{"compound": "GaAl3P2As2", "space_group": "Pmm2", "system": "at 6 GPa", "method": "PBEsol", "lowest optical phonon frequency at Γ (imaginary shown as negative) [1/cm]": 67.33, "orientation-averaged phonon thermal conductivity at 300 K [W/(m K)]": 28.29, "Tr(κ_L)/3 at 300 K with zero isotopic mass variance [W/(m K)]": 28.52}
{"compound": "cubic NaMoTl2F6", "space_group": "Fm-3m", "system": "-1% (111) biaxial strain", "method": "EV93", "magnetization M [Bohr magnetons per atom]": 0.30}
{"compound": "trigonal La3Te2S", "space_group": "P-3m1", "method": "r²SCAN+rVV10", "incompressibility [GPa]": 67}
{"compound": "orthorhombic Ho(SeO3)Cl", "space_group": "Pnma", "system": "T = 600 K", "method": "r²SCAN", "50% quantile of the κ_L-weighted phonon frequency distribution [1/cm]": 44, "90% quantile of the κ_L-weighted phonon frequency distribution [1/cm]": 174}
{"compound": "orthorhombic TiCuAl", "space_group": "Cmcm", "method": "r²SCAN", "site-projected magnetic moment of Ti [μB]": 0.23}
{"compound": "ilmenite-type MgGeO3", "space_group": "R-3", "system": "magnesium-on-germanium antisite", "method": "r²SCAN with HSE06 band edges", "remark": "further charges may be stable", "(−/2−) charge transition level above the VBM [eV]": 2.53, "(−/2−) charge transition level below the CBM [eV]": 3.41}
{"compound": "tetragonal CdIn2GeAs4", "space_group": "I-42m", "system": "hydrogen interstitial defect, at the chemical potential limit most favorable to the defect", "method": "r²SCAN+rVV10 with HSE06 band edges", "formation energy with the Fermi level at midgap [eV]": 1.27}
{"compound": "orthorhombic ordered InBr0.5Cl0.5", "space_group": "Amm2", "method": "r²SCAN+rVV10", "electron effective mass m* (in-plane) [m_0]": 0.22, "n-type DOS effective mass [m_0]": 0.43, "effective density of states at the conduction band edge at 300 K [per cm³]": 7e+18, "ΔE to next CB [eV]": 1.33, "effective mass of holes [m_0]": 0.33, "hole mass m_h along the layers [m_0]": 0.24}